DFT results

At the PET-OMAD-S (machine-learned potential) level, Ge1 In2 Mg1 N4 [I-42m] shows a min. optical phonon freq. at Γ (imag. as negative) of 131.5 cm^-1, a mean coefficient of linear thermal expansion at room temperature of 4.030 ppm/°C, a Grüneisen coefficient at a temperature of 300 K of 0.737, a Cp (300 K) of 149.44 J/(mol K) and a S(298.15 K) of 153.44 J/(mol K).
According to r2SCAN+rVV10, As3 Ca6 O1 [Cmc2_1] has an E_above_hull of 131 meV atom⁻¹, an energy of cohesion of 4.14 eV per atom, an electronic density of states at the Fermi level N(E_F) of 0.31 per eV per atom, a band value of the electronic specific heat coefficient of 7.2 mJ/(mol K²) and a calculated density of 2.95 g cm⁻³.